DFT results

| Compound | Space group | Case | Functional | Remark | Result |
|---|---|---|---|---|---|
| AgPd2AuO4 | No. 10 | - | r2SCAN meta-GGA | - | unscreened plasma frequency 0.44 eV; RMS Fermi velocity 1.40 ×10⁵ m/s; ρ0 × λ 396 ×10⁻¹⁶ Ω m²; smallest principal plasma frequency 0.25 eV; ħω_p (max) 0.57 eV; ρλ product along the best axis 250 ×10⁻¹⁶ Ω m² |
| BaGa4Al3 | No. 123 | - | r2SCAN meta-GGA | - | ε″ (interband, 0.5 eV) 90; ε″ (interband, 0.75 eV) 57; ε″ (interband, 1 eV) 34; ε″ (interband, 1.25 eV) 28; ε″ (interband, 1.5 eV) 24; ε″ (interband, 2 eV) 27 |
| LaSi2/β-Ga2O3(100) stack | - | - | r2SCAN with HSE06 band edges | this method failed its lab check | Schottky barrier to the conduction band 0.07 eV; Schottky barrier to the valence band 4.11 eV |
| FrFe2Br8 | No. 12 | - | r2SCAN+U+rVV10 | - | principal component of the electric field gradient at the francium site 10.8 ×10²¹ V/m²; EFG asymmetry (Fr) 0.14; principal component of the electric field gradient at the iron site 4.48 ×10²¹ V/m²; EFG asymmetry (Fe) 0.37 |
| Ag2MgSiSe4 | No. 121 | valence-band holes | HSE06 + SOC | - | Seebeck coefficient α for a doping density of 1e+18/cm³ at 900 K 748 uV/K; Seebeck coefficient α for a doping density of 1e+19/cm³ at 900 K 550 uV/K; Seebeck coefficient α for a doping density of 1e+20/cm³ at 900 K 353 uV/K; Seebeck coefficient α for a doping density of 1e+21/cm³ at 900 K 164 uV/K |
| C24H12F8I2N6O2 | No. 2 | - | r2SCAN+rVV10 | - | conduction-band density-of-states effective mass 4.5 mₑ; CB effective density of states at 300 K 2.4e+20 cm^-3; energy offset of the second conduction band from the first 0.84 eV; mh* 20 mₑ; valence band DOS mass 12 mₑ; valence band effective density of states Nv at 300 K 1.1e+21 cm^-3 |
| AlTe | No. 194 | - | a thermal average over PBEsol's bands (fitted to HSE06's, with spin-orbit coupling) | - | hole conductivity effective mass (HSE06 bands) 0.389 mₑ |
| RbBiHgCl6 | P-31c | - | r2SCAN+rVV10 | - | mean atoms-in-molecules (AIM) basin volume for Rb 29.3 Å^3; mean atoms-in-molecules (AIM) basin volume for Bi 20.5 Å^3; mean atoms-in-molecules (AIM) basin volume for Hg 19.9 Å^3; mean atoms-in-molecules (AIM) basin volume for Cl 35.0 Å^3 |
| Ga2TeS | No. 160 | - | PET-MAD-S 1.6 (machine-learned potential) | doubtful: it relaxed to a cell whose proportions differ from the given one's by over 8% | frequency of the lowest Γ-point optical mode (negative values denote imaginary frequencies) 55.14 cm⁻¹ |
| Zr2TaNbGe2 | No. 71 | - | DFT (PBEsol) | - | cell volume per atom 18.2 Å^3/atom |
| CaRu2Ga3 | Cmcm | - | HSE12s | - | near-Fermi-level density of states (DOS, window half-width ≈ 0.4 eV) 0.392 states/eV per atom |
| bonattite (CuSO4·3H2O) | - | - | r2SCAN meta-GGA | - | pressure derivative of the band gap -7.1 meV/GPa; theoretical dE_g/d ln V 0.30 eV; theoretical V(∂Eg^dir/∂V) 0.27 eV; logarithmic derivative of the magnetic moment with respect to volume 0.02; bulk modulus B 43.0 GPa |
| a-(Nb2O5)0.53(La2O3)0.47 | - | - | r2SCAN+rVV10 | a learned potential made the glass | density d 5.46 g cm⁻³ |
| Ir2PdZn9 | No. 123 | Mössbauer signal from 193Ir nuclei | r2SCAN meta-GGA | - | δ(Ir) relative to metallic Ir -0.69 mm/s |
| monoclinic ZrO2 | No. 14 | hafnium–fluorine complex (Hf_Zr–F_i) | HSE06 hybrid DFT | Hf_Zr–F_i(+1) can rearrange into a lower defect; Hf_Zr–F_i can rearrange into a lower defect; F_i(+1) can rearrange into a lower defect; F_i can rearrange into a lower defect | pair binding energy (Fermi level at the host's own trapped hole's level, positive if bound) 0.01 eV |
| (110)-oriented Co4NiAl5 surface | No. 123 | 8.0 Å film | HSE06 hybrid DFT | - | near-Fermi-level density of states (DOS, window half-width ≈ 0.2 eV) 0.289 states/eV per atom |
| RbLiB2Br8 | R-3 | - | r2SCAN+rVV10 | - | theoretical min. direct gap 5.14 eV |
| Mg7InSn2 | No. 139 | - | r2SCAN meta-GGA | - | unscreened Drude plasma energy 3.44 eV; smallest eigenvalue of the unscreened plasma frequency tensor 2.38 eV; lowest plasmon frequency 11.87 eV; opaque-surface solar absorptance α_sol 41 %; daylight transmittance of a 10 nm film 9 %; width of the hyperbolic frequency range 0.00 eV |
| CrVO4 | No. 13 | - | r2SCAN+U | - | distance between the nearest vanadium and oxygen atoms 1.77 Å; distance between the nearest chromium and oxygen atoms 1.96 Å |
| Cs2PbMnCl6 | No. 225 | - | r2SCAN+U+rVV10 | - | absolute value of eQV_zz/h at the chlorine nucleus 17.4 MHz; highest NQR transition frequency for Cl 8.72 MHz |
| Mg2AlBiO6 | No. 146 | - | DFT (PBEsol) | - | static dielectric constant 11.6 |
| (001)-oriented Ba2ZnS3 surface | No. 62 | Zn-terminated, with S beneath, from the bulk band edges | HSE06 hybrid DFT | - | E_vac − E_CBM 2.92 eV |
| GdNi | No. 63 | - | r2SCAN meta-GGA | - | unscreened Drude plasma energy 4.22 eV; smallest eigenvalue of the unscreened plasma frequency tensor 3.35 eV; lowest plasmon frequency 12.74 eV; plasmonic quality factor −ε1/ε2 at 633 nm 0.13; opaque-surface solar absorptance α_sol 41 %; daylight transmittance of a 10 nm film 25 % |
| C6H6CuN5 | No. 59 | valence-band holes | HSE06 + SOC | - | Seebeck coefficient α for a doping density of 1e+18/cm³ at 900 K 800 uV/K; Seebeck coefficient α for a doping density of 1e+19/cm³ at 900 K 602 uV/K; Seebeck coefficient α for a doping density of 1e+20/cm³ at 900 K 403 uV/K; Seebeck coefficient α for a doping density of 1e+21/cm³ at 900 K 201 uV/K |